Sn$_3$PbSeS$_3$ (space group Amm2) / PET-OMat-S (machine-learned potential) (remark: doubtful: the cell and its end members may not have kept one structure) / ΔH$_{mix}$ relative to PbSn$_3$Se$_4$ (Cmmm) and PbSn$_3$S$_4$ (Cmmm): 3.897 meV/atom